{"formula": "C18H12Cl2N2O4", "sg": "P-1, triclinic", "xc": "r2SCAN+rVV10", "principal EFG component V_zz at the N site [×10²¹ V/m²]": 2.34, "EFG asymmetry (N)": 0.67, "absolute value of the nuclear quadrupole coupling constant of nitrogen [MHz]": 1.15, "highest N NQR frequency [MHz]": 1.06, "principal EFG component V_zz at the Cl site [×10²¹ V/m²]": 34.2, "EFG asymmetry (Cl)": 0.09}
{"formula": "Ge1 Sc4 Se3", "sg": "Cmmm, orthorhombic", "xc": "r2SCAN meta-GGA", "principal EFG component V_zz at the Ge site [×10²¹ V/m²]": -0.48, "EFG asymmetry (Ge)": 0.11, "absolute value of the nuclear quadrupole coupling constant of germanium [MHz]": 2.27, "highest Ge NQR frequency [MHz]": 0.378}
{"formula": "Au5 Pd2 Y1", "sg": "Pbam, orthorhombic", "xc": "r2SCAN meta-GGA", "principal EFG component V_zz at the Y site [×10²¹ V/m²]": -3.43, "EFG asymmetry (Y)": 0.83, "principal EFG component V_zz at the Pd site [×10²¹ V/m²]": -3.09, "EFG asymmetry (Pd)": 0.07, "absolute value of the nuclear quadrupole coupling constant of palladium [MHz]": 49.3, "highest Pd NQR frequency [MHz]": 14.8}
{"formula": "Bi4 Co1 Fe3 O12", "sg": "P1, triclinic", "xc": "r2SCAN+U", "principal EFG component V_zz at the Co site [×10²¹ V/m²]": 15.5, "EFG asymmetry (Co)": 0.09, "absolute value of the nuclear quadrupole coupling constant of cobalt [MHz]": 158, "highest Co NQR frequency [MHz]": 33.7}
{"formula": "C1 Cl5 Sc4", "sg": "C2/m, monoclinic", "xc": "r2SCAN meta-GGA", "principal EFG component V_zz at the C site [×10²¹ V/m²]": -0.56, "EFG asymmetry (C)": 0.30}
{"formula": "Cl2 S2 U1", "sg": "C2/m, monoclinic", "xc": "r2SCAN+rVV10", "principal EFG component V_zz at the Cl site [×10²¹ V/m²]": -4.38, "EFG asymmetry (Cl)": 0.85, "absolute value of the nuclear quadrupole coupling constant of chlorine [MHz]": 8.66, "highest Cl NQR frequency [MHz]": 4.82}
{"formula": "B1 Fe6 Ta2", "sg": "I4/mmm, tetragonal", "xc": "r2SCAN meta-GGA", "principal EFG component V_zz at the Ta site [×10²¹ V/m²]": -0.76, "EFG asymmetry (Ta)": 0.00, "absolute value of the nuclear quadrupole coupling constant of tantalum [MHz]": 58.1, "highest Ta NQR frequency [MHz]": 12.5, "principal EFG component V_zz at the B site [×10²¹ V/m²]": 0.15, "EFG asymmetry (B)": 0.00}
{"formula": "LaMnSb3", "sg": "Pbcm", "xc": "r2SCAN+rVV10", "principal EFG component V_zz at the La site [×10²¹ V/m²]": 1.93, "EFG asymmetry (La)": 0.38, "absolute value of the nuclear quadrupole coupling constant of lanthanum [MHz]": 9.62, "highest La NQR frequency [MHz]": 2.03, "principal EFG component V_zz at the Mn site [×10²¹ V/m²]": 0.30, "EFG asymmetry (Mn)": 0.69}
{"formula": "F8 Li6 Ni1", "sg": "Fm-3m, cubic", "xc": "r2SCAN+U", "principal EFG component V_zz at the Li site [×10²¹ V/m²]": 0.051, "EFG asymmetry (Li)": 0.83, "absolute value of the nuclear quadrupole coupling constant of lithium [MHz]": 0.049, "highest Li NQR frequency [MHz]": 0.027, "principal EFG component V_zz at the Ni site [×10²¹ V/m²]": 0.00}
{"formula": "Fe5Al4Si", "sg": "P4/mmm", "xc": "r2SCAN meta-GGA", "principal EFG component V_zz at the Si site [×10²¹ V/m²]": -1.01, "EFG asymmetry (Si)": 0.00}
{"formula": "Cu1 Mn2 O4", "sg": "Imma, orthorhombic", "xc": "r2SCAN+U", "principal EFG component V_zz at the Cu site [×10²¹ V/m²]": 2.34, "EFG asymmetry (Cu)": 0.44, "absolute value of the nuclear quadrupole coupling constant of copper [MHz]": 12.5, "highest Cu NQR frequency [MHz]": 6.43}
{"formula": "Ir4 Mg3 W1", "sg": "P4/mmm, tetragonal", "xc": "r2SCAN meta-GGA", "principal EFG component V_zz at the W site [×10²¹ V/m²]": -2.09, "EFG asymmetry (W)": 0.00}
{"formula": "As1 H1 O5 Te1", "sg": "P21/c, monoclinic", "xc": "r2SCAN+rVV10", "principal EFG component V_zz at the H site [×10²¹ V/m²]": 2.51, "EFG asymmetry (H)": 0.12, "absolute value of the nuclear quadrupole coupling constant of hydrogen [MHz]": 0.174, "highest H NQR frequency [MHz]": 0.135, "principal EFG component V_zz at the As site [×10²¹ V/m²]": 7.22, "EFG asymmetry (As)": 0.38}
{"formula": "Ra2AgScO4", "sg": "P4/mmm", "xc": "r2SCAN meta-GGA", "principal EFG component V_zz at the Ag site [×10²¹ V/m²]": -25.8, "EFG asymmetry (Ag)": 0.00, "principal EFG component V_zz at the Ra site [×10²¹ V/m²]": 35.3, "EFG asymmetry (Ra)": 0.00, "principal EFG component V_zz at the Sc site [×10²¹ V/m²]": 5.17, "EFG asymmetry (Sc)": 0.00}
{"formula": "La6 N1 P2", "sg": "P21/c, monoclinic", "xc": "r2SCAN+rVV10", "principal EFG component V_zz at the P site [×10²¹ V/m²]": -1.82}
{"formula": "RbRuHCl6", "sg": "P-1", "xc": "r2SCAN+rVV10", "principal EFG component V_zz at the Rb site [×10²¹ V/m²]": -2.03, "EFG asymmetry (Rb)": 0.95, "absolute value of the nuclear quadrupole coupling constant of rubidium [MHz]": 6.56, "highest Rb NQR frequency [MHz]": 3.74, "principal EFG component V_zz at the Ru site [×10²¹ V/m²]": 15.4, "EFG asymmetry (Ru)": 0.81}
{"formula": "Cs1 F3 Fe1", "sg": "Cmmm, orthorhombic", "xc": "r2SCAN+U", "principal EFG component V_zz at the Cs site [×10²¹ V/m²]": -1.97, "EFG asymmetry (Cs)": 0.03, "absolute value of the nuclear quadrupole coupling constant of cesium [MHz]": 0.164, "highest Cs NQR frequency [MHz]": 0.035, "principal EFG component V_zz at the Fe site [×10²¹ V/m²]": 21.1, "EFG asymmetry (Fe)": 0.06}
{"formula": "C1 Ga1 N1 V3", "sg": "P-3m1, trigonal", "xc": "r2SCAN meta-GGA", "principal EFG component V_zz at the Ga site [×10²¹ V/m²]": -13.6, "EFG asymmetry (Ga)": 0.06, "absolute value of the nuclear quadrupole coupling constant of gallium [MHz]": 56.3, "highest Ga NQR frequency [MHz]": 28.1, "principal EFG component V_zz at the C site [×10²¹ V/m²]": 0.26, "EFG asymmetry (C)": 0.30}
{"formula": "Be1 Ge1 Mg1 O4", "sg": "I-4, tetragonal", "xc": "r2SCAN meta-GGA", "principal EFG component V_zz at the Mg site [×10²¹ V/m²]": 2.39, "EFG asymmetry (Mg)": 0.00, "absolute value of the nuclear quadrupole coupling constant of magnesium [MHz]": 11.5, "highest Mg NQR frequency [MHz]": 3.45, "principal EFG component V_zz at the Be site [×10²¹ V/m²]": -0.025, "EFG asymmetry (Be)": 0.00}
{"formula": "Sr3Ag2Fe2O5Se2", "sg": "I4/mmm", "xc": "r2SCAN meta-GGA", "principal EFG component V_zz at the Ag site [×10²¹ V/m²]": -2.38, "EFG asymmetry (Ag)": 0.00, "principal EFG component V_zz at the Fe site [×10²¹ V/m²]": 4.24, "EFG asymmetry (Fe)": 0.00, "principal EFG component V_zz at the Se site [×10²¹ V/m²]": 17.6, "EFG asymmetry (Se)": 0.00}
{"formula": "In1 Mo2 O8 Y1", "sg": "P-3m1, trigonal", "xc": "r2SCAN+U", "principal EFG component V_zz at the Y site [×10²¹ V/m²]": -4.23, "EFG asymmetry (Y)": 0.00, "principal EFG component V_zz at the In site [×10²¹ V/m²]": -4.69, "EFG asymmetry (In)": 0.00, "absolute value of the nuclear quadrupole coupling constant of indium [MHz]": 87.6, "highest In NQR frequency [MHz]": 14.6}
{"formula": "Cu5 Ni4", "sg": "I4/mmm, tetragonal", "xc": "r2SCAN meta-GGA", "principal EFG component V_zz at the Ni site [×10²¹ V/m²]": 1.58, "EFG asymmetry (Ni)": 0.06, "absolute value of the nuclear quadrupole coupling constant of nickel [MHz]": 6.21, "highest Ni NQR frequency [MHz]": 3.11}
{"formula": "Bi5 Nb4 Rh5", "sg": "I-4, tetragonal", "xc": "r2SCAN meta-GGA", "principal EFG component V_zz at the Nb site [×10²¹ V/m²]": 0.96, "EFG asymmetry (Nb)": 0.73, "absolute value of the nuclear quadrupole coupling constant of niobium [MHz]": 7.45, "highest Nb NQR frequency [MHz]": 1.19}
{"formula": "Ca1 F10 Sr4", "sg": "I4/m, tetragonal", "xc": "r2SCAN meta-GGA", "principal EFG component V_zz at the Sr site [×10²¹ V/m²]": 0.90, "EFG asymmetry (Sr)": 0.84, "absolute value of the nuclear quadrupole coupling constant of strontium [MHz]": 6.64, "highest Sr NQR frequency [MHz]": 1.04, "principal EFG component V_zz at the Ca site [×10²¹ V/m²]": 0.021, "EFG asymmetry (Ca)": 0.00}
{"formula": "Cu1 Ga4 Ni1", "sg": "I4/mcm, tetragonal", "xc": "r2SCAN meta-GGA", "principal EFG component V_zz at the Ni site [×10²¹ V/m²]": -1.36, "EFG asymmetry (Ni)": 0.00, "absolute value of the nuclear quadrupole coupling constant of nickel [MHz]": 5.32, "highest Ni NQR frequency [MHz]": 2.66, "principal EFG component V_zz at the Cu site [×10²¹ V/m²]": -4.58, "EFG asymmetry (Cu)": 0.00}
{"formula": "BaPbF6", "sg": "R-3", "xc": "r2SCAN meta-GGA", "principal EFG component V_zz at the F site [×10²¹ V/m²]": 13.1, "EFG asymmetry (F)": 0.25}
{"formula": "Au12 In1 Zn6", "sg": "R-3, rhombohedral", "xc": "r2SCAN meta-GGA", "principal EFG component V_zz at the Zn site [×10²¹ V/m²]": -1.72, "EFG asymmetry (Zn)": 0.92, "absolute value of the nuclear quadrupole coupling constant of zinc [MHz]": 5.08, "highest Zn NQR frequency [MHz]": 1.36, "principal EFG component V_zz at the In site [×10²¹ V/m²]": -1.58, "EFG asymmetry (In)": 0.00}
{"formula": "USi3", "sg": "Pm-3m", "xc": "r2SCAN meta-GGA", "principal EFG component V_zz at the Si site [×10²¹ V/m²]": 6.04, "EFG asymmetry (Si)": 0.02}
{"formula": "Al1 Ba2 Te5 Ti1", "sg": "Cmc21, orthorhombic", "xc": "r2SCAN+rVV10", "principal EFG component V_zz at the Al site [×10²¹ V/m²]": -1.14, "EFG asymmetry (Al)": 0.52, "absolute value of the nuclear quadrupole coupling constant of aluminum [MHz]": 4.06, "highest Al NQR frequency [MHz]": 1.16, "principal EFG component V_zz at the Ti site [×10²¹ V/m²]": 6.00, "EFG asymmetry (Ti)": 0.19}
{"formula": "Sc2Pt4AlSi", "sg": "Amm2", "xc": "r2SCAN meta-GGA", "principal EFG component V_zz at the Al site [×10²¹ V/m²]": -1.45, "EFG asymmetry (Al)": 0.38, "absolute value of the nuclear quadrupole coupling constant of aluminum [MHz]": 5.14, "highest Al NQR frequency [MHz]": 1.50, "principal EFG component V_zz at the Si site [×10²¹ V/m²]": 1.69, "EFG asymmetry (Si)": 0.60}
{"formula": "Cl4 Nb1 O1 Tl1", "sg": "C2, monoclinic", "xc": "r2SCAN+rVV10", "principal EFG component V_zz at the O site [×10²¹ V/m²]": -1.77, "EFG asymmetry (O)": 0.23, "absolute value of the nuclear quadrupole coupling constant of oxygen [MHz]": 1.09, "highest O NQR frequency [MHz]": 0.325}
{"formula": "Al1 Ba1 O6 Ru1", "sg": "P312, trigonal", "xc": "r2SCAN meta-GGA", "principal EFG component V_zz at the Ba site [×10²¹ V/m²]": -1.71, "EFG asymmetry (Ba)": 0.06, "absolute value of the nuclear quadrupole coupling constant of barium [MHz]": 9.79, "highest Ba NQR frequency [MHz]": 4.90, "principal EFG component V_zz at the Al site [×10²¹ V/m²]": -0.38, "EFG asymmetry (Al)": 0.10}